Computed values

PET-OMAD-S (machine-learned potential) gives rock salt barium oxide [Fm$\bar{3}$m, cubic] a volume of the conventional unit cell of 167.3 Å³ and a number of formula units Z of 4. r2SCAN predicts that CoPd$_3$Cu$_2$Sn$_6$ [P$\bar{3}$m1, trigonal] has a volume of the conventional unit cell of 228.1 Å³ and a number of formula units Z of 1. PBEsol predicts that Hf$_2$RuZn [P4/mmm, tetragonal] has a volume of the conventional unit cell of 67.91 Å³ and a number of formula units Z of 1. LDA gives CsKCrF6 [F-43m] a volume of the conventional unit cell (Z = 4) of 575.5 Å³. PET-MAD-S 1.6 (machine-learned potential) predicts that beryllium [P6$_3$/mmc, hexagonal] has a volume of the conventional unit cell (2 atoms) of 15.94 Å³. PBEsol predicts that delta-titanium nitride has a volume of the conventional unit cell (8 atoms) of 74.33 Å³. LDA predicts that WSnSe$_4$ [P$\bar{6}$m2, hexagonal] has a volume of the conventional unit cell of 132.2 Å³ and a number of formula units Z of 1. BEEF-vdW gives antiperovskite Cr$_3$PtN (remark: not the ground state; doubtful) a volume of the conventional unit cell (Z = 1) of 56.73 Å³ and a volume per atom of 11.35 Å³. r2SCAN gives Mg$_2$BN$_2$Br [C2/c, monoclinic] a volume of the conventional unit cell of 370.5 Å³, a number of atoms in the cell of 24 and a volume per atom of 15.44 Å³. r2SCAN predicts that Y$_3$Zr$_2$N$_4$ [P$\bar{3}$m1, trigonal] has a volume of the conventional unit cell (Z = 1) of 136.9 Å³. HSEsol gives Cs$_7$LiPt$_4$Br$_8$Cl$_{16}$ [P$\bar{4}$m2, tetragonal] a volume of the conventional unit cell of 2227 Å³ and a number of formula units Z of 2. r²SCAN+U predicts that MnUSnO$_6$ [P312, trigonal] has a volume of the conventional unit cell (Z = 1) of 112.8 Å³. HSE06 gives CaTi2Ir3 [P4/mmm] a volume of the conventional unit cell of 98.75 Å³ and a number of formula units Z of 1. r2SCAN predicts that CaGd$_2$O$_4$ [Fd$\bar{3}$m, cubic] has a volume of the conventional unit cell (Z = 8) of 922.3 Å³ and a volume per atom of 16.47 Å³. PBE gives ruthenium diselenide [Pa$\bar{3}$, cubic] a volume of the conventional unit cell of 215.8 Å³, a number of formula units Z of 4 and a volume per atom of 17.98 Å³. r²SCAN+U+rVV10 predicts that BiMnF$_8$ [Imm2, orthorhombic] has a volume of the conventional unit cell of 269.2 Å³ and a number of atoms in the cell of 20. MACE-MPA-0 (machine-learned potential) predicts that Ag$_2$CdSiSe$_2$Te$_2$ [C2, monoclinic] has a volume of the conventional unit cell of 472.3 Å³ and a number of atoms in the cell of 16. PET-OMAD-S (machine-learned potential) predicts that In4Ga2P5As [Pm] has a volume of the conventional unit cell of 287.7 Å³ and a number of formula units Z of 1. PBE gives HfPd5 [F-43m] a volume of the conventional unit cell of 396.5 Å³ and a number of atoms in the cell of 24. SCAN+rVV10 gives Mg$_2$HgZnS$_4$ [P3m1, trigonal] a volume of the conventional unit cell of 178.0 Å³ and a number of formula units Z of 1. r2SCAN predicts that ZnInSnN$_3$ [C222, orthorhombic] has a volume of the conventional unit cell of 339.8 Å³ and a number of formula units Z of 4. PBEsol gives Nb3Co [Pm-3n] a volume of the conventional unit cell of 126.0 Å³, a number of formula units Z of 2 and a volume per atom of 15.75 Å³. r2SCAN predicts that SrMgCoGa$_2$ [P4/mmm, tetragonal] (remark: doubtful) has a volume of the conventional unit cell of 103.6 Å³ and a number of atoms in the cell of 5. PET-OMat-S (machine-learned potential) gives B$_2$NP [P$\bar{4}$m2, tetragonal] a volume of the conventional unit cell (Z = 2) of 69.10 Å³.